DFT results

Q: What does HSE06 with spin–orbit coupling give for p-type conduction in V2SnSrO8 (space group C2/c)?
A: The thermopower at 600 K for a doping level of 1e+18 cm⁻³ is 777 μV K⁻¹, the thermopower at 600 K for a doping level of 1e+19 cm⁻³ is 579 μV K⁻¹, the thermopower at 600 K for a doping level of 1e+20 cm⁻³ is 381 μV K⁻¹ and the thermopower at 600 K for a doping level of 1e+21 cm⁻³ is 188 μV K⁻¹.

Task: estimate the HSE06 with spin–orbit coupling result for holes in Na2Ba2B10O17(OH)2 (space group C2) (remark: The holes are so heavy that they may hop rather than move in bands, which the calculation assumes).
Answer: thermopower at 600 K for a doping level of 1e+18 cm⁻³ 752 μV K⁻¹, thermopower at 600 K for a doping level of 1e+19 cm⁻³ 553 μV K⁻¹, thermopower at 600 K for a doping level of 1e+20 cm⁻³ 354 μV K⁻¹ and thermopower at 600 K for a doping level of 1e+21 cm⁻³ 144 μV K⁻¹